According to PBEsol, Pd2Pt7 (space group P-31m) has a volume of the unit cell of 134.1 Å³ and a number of atoms in the cell of 9.